At the r²SCAN level, neutral Ir_i in La2VIr4Si3 (P-4m2, no. 115) (30-atom cell) (remark: doubtful: the cells may be in different spin or electronic states, so their differences needn't come from the stated change) shows a near-EF spin polarization of -1.20 % and a M_tot per cell of 1.477 μB.
At the r²SCAN level, Sc_Co in full-Heusler MnCo2Si (1 in 16) (remark: doubtful: the average over energy may be far from the value at the Fermi level itself, and can even change the other way) shows a near-EF spin polarization of 78.90 %.
At the r²SCAN+rVV10 level, the (100) surface of LuCoH3 (Cmcm) (5.3 Å film) (remark: doubtful) shows a near-EF spin polarization of -7.23 %.
According to r²SCAN, the Mg3Gd(110) surface (Fm-3m, no. 225) (7.7 Å film) (remark: not the ground state) has a near-EF spin polarization of -0.54 % and a largest atomic spin magnetic moment of 7.527 μB.